Calculated properties

C17H13NO5 (space group P-1); r2SCAN+rVV10; n(C 2p) per atom summed over filled states 2.6; centroid of the occupied C 2p PDOS (E_VBM = 0) -5.41 eV; n(H 1s) per atom summed over filled states 0.6; centroid of the occupied H 1s PDOS (E_VBM = 0) -6.04 eV; n(O 2p) per atom summed over filled states 4.4; centroid of the occupied O 2p PDOS (E_VBM = 0) -4.92 eV
YIn₂Te₄ (space group R3̄m); r2SCAN+rVV10; interlayer sliding barrier 2.92 meV/Å²; sliding energy barrier (higher value if there are two interlayer gaps) 2.92 meV/Å²
Ba₃Ga₃NbSi₂O₁₄ (BNGS) (space group P321); r²SCAN; elastic shear modulus 48.0 GPa; Young modulus 124 GPa; Poisson's ratio 0.29; theoretical density 5.03 g cm⁻³; bulk modulus 98.8 GPa; A^U 0.15
YFe (space group Cmcm); r²SCAN; E_form 0.1 eV atom⁻¹
Ba₃Sr₂Pd₂ (space group C2/m); r²SCAN; minimum strontium–palladium bond distance d_min 3.09 Å; minimum barium–palladium bond distance d_min 3.20 Å
LiCuZnSiS₄ (space group I4̄); HSE; atomic volume 19 A^3/atom
Rb5AuI4 (space group I4/mmm), +0.5% biaxial strain in the (001) plane; r²SCAN; strain component in the direction normal to (001) -0.093 %
CuGeS₃ (space group P2₁/m), temperature: 600 K; r2SCAN+rVV10; median v_g of heat-carrying phonons along the κ_max direction 2.2 km s⁻¹; median τ_ph (heat carriers, highest-κ direction) 3.2 ps
Ba₃ZnTa₂O₉ (barium zinc tantalate) (space group P3̄m1); r²SCAN; Bader volume averaged over Ba sites 21.4 Å^3; Bader volume averaged over Zn sites 8.8 Å^3; Bader volume averaged over Ta sites 9.0 Å^3; Bader volume averaged over O sites 12.8 Å^3
Am(BF₄)₃ (space group P6₃/m); HSE; calculated minimum direct band gap 3.76 eV
Pd₂PtTeS₅ (space group Cm); rVV10; E_form -0.3 eV atom⁻¹
Sc5SnTe5 (space group C2/m); r2SCAN+rVV10; maximum ρλ over the transport axes 44.7 ×10⁻¹⁶ Ω m²